Calculated properties

Within DFT-PBEsol, GaInBN₃ (P3m1) is found to have a unit cell volume of 64.94 Å³ and a number of atoms in the cell of 6.

Ta₃AlC₂ MAX phase was studied in r²SCAN+rVV10, where its unit cell volume equals 157.6 Å³, its number of atoms in the cell equals 12 and its volume per atom equals 13.13 Å³.

Within DFT (r2SCAN), Ir₃Fe₃Cu₂ (Cmmm) is found to have a unit cell volume (Z = 2) of 207.2 Å³.

Within DFT-PBEsol, V₃CrMn (Cmcm) is found to have a unit cell volume (Z = 4) of 237.7 Å³ and a volume per atom of 11.88 Å³.

Within PBE+D3(BJ), antimony (R-3m) is found to have a unit cell volume (hexagonal axes, 3 atoms) of 86.04 Å³ and a volume per atom of 28.68 Å³.

Within DFT (r2SCAN), NbNiPt₂ (Pmmn) is found to have a unit cell volume of 116.2 Å³, a number of formula units Z of 2 and a volume per atom of 14.52 Å³.

Within BEEF-vdW, transjordanite (dinickel phosphide) is found to have a unit cell volume (9 atoms) of 101.8 Å³.

Within r²SCAN+U+rVV10, Na₂SrVCl₆ (R3) is found to have a unit cell volume (hexagonal axes, Z = 3) of 749.7 Å³.